First-principles data

- orthorhombic InMg3 in Pmmm: r2SCAN real part ε_1 of the complex permittivity for 633 nm light -33, absorptive part ε_2 of the complex permittivity for 633 nm light 19
- orthorhombic Fe3Mn in Imm2: r2SCAN real part ε_1 of the complex permittivity for 633 nm light -1.0, absorptive part ε_2 of the complex permittivity for 633 nm light 17
- AlB2-type magnesium diboride: r2SCAN real part ε_1 of the complex permittivity for 633 nm light -4.7, absorptive part ε_2 of the complex permittivity for 633 nm light 3.5
- SrAuZn2Sn in Imm2: r2SCAN real part ε_1 of the complex permittivity for 633 nm light -12, absorptive part ε_2 of the complex permittivity for 633 nm light 25
- monoclinic AgTeSe3 in C2/m: r2SCAN+rVV10 real part ε_1 of the complex permittivity for 633 nm light 18, absorptive part ε_2 of the complex permittivity for 633 nm light 31
- monoclinic Ga2RuLa8 in C2/m: r2SCAN real part ε_1 of the complex permittivity for 633 nm light -4.1, absorptive part ε_2 of the complex permittivity for 633 nm light 27
- tetragonal Al4Pd3NiLa2 in P-4m2: r2SCAN real part ε_1 of the complex permittivity for 633 nm light -8.1, absorptive part ε_2 of the complex permittivity for 633 nm light 12
- monoclinic Ga4Pt2La3 in C2/m: r2SCAN real part ε_1 of the complex permittivity for 633 nm light -4.0, absorptive part ε_2 of the complex permittivity for 633 nm light 16